[HSE06+D3] Yb2CdS4 (space group Fd-3m): unit cell volume (Z = 8) = 1322 Å³, volume per atom = 23.61 Å³
[LDA] thallium phosphide (space group Pm-3m): unit cell volume = 42.75 Å³, number of formula units Z = 1